{"compound": "3R-MoSSe", "method": "r2SCAN", "remark": "signs depend on the cell's orientation", "second-harmonic generation coefficient d33 [pm/V]": -68.0, "second-harmonic generation coefficient d31 [pm/V]": -6.72, "second-harmonic generation coefficient d22 [pm/V]": -0.11}
{"compound": "BaO6SrTi2", "space_group": "I4mm", "method": "r2SCAN", "remark": "signs depend on the cell's orientation", "second-harmonic generation coefficient d33 [pm/V]": 12.4, "second-harmonic generation coefficient d31 [pm/V]": 8.61}
{"compound": "Al2Se3TeZn", "space_group": "P1", "method": "r2SCAN", "remark": "signs depend on the cell's orientation", "second-harmonic generation coefficient d14 [pm/V]": 19.4, "second-harmonic generation coefficient d11 [pm/V]": 4.02, "second-harmonic generation coefficient d32 [pm/V]": 3.75, "second-harmonic generation coefficient d13 [pm/V]": 3.23, "second-harmonic generation coefficient d33 [pm/V]": 2.62, "second-harmonic generation coefficient d31 [pm/V]": -2.02}